DFT results

We ran r2SCAN on Ca$_4$BiAsO in I4mm (at 600 K) and found that its frequency ω at which the normalized cumulative κ$_L$ of 100 nm grains reaches 50% is 54 1/cm and its frequency ω at which the normalized cumulative κ$_L$ of 100 nm grains reaches 90% is 257 1/cm.
We ran r2SCANh on Ca$_{23}$HgSb$_8$(BO$_3$)$_8$ in P3m1 and found that its calculated band gap E$_g$ is 1.28 eV.